Simulation summary

According to r2SCAN+U+rVV10, Cs3TiBr6 (C2/c) has a bulk-to-shear modulus ratio of 2.23, a compressional wave velocity of 2.18 km/s, a shear wave velocity of 1.15 km/s, a vm of 1.29 km/s, a Debye temperature (ΘD) of 112 K and a lower limit of lattice thermal conductivity of 0.21 W/(m K).

According to r²SCAN, BaCa5Au6 (P2/m) (remark: metallic, and in good metals electrons carry most of the heat) has a bulk-to-shear modulus ratio of 2.63, a compressional wave velocity of 2.99 km/s, a shear wave velocity of 1.50 km/s, a vm of 1.69 km/s, a Debye temperature (ΘD) of 172 K and a lower limit of lattice thermal conductivity of 0.39 W/(m K).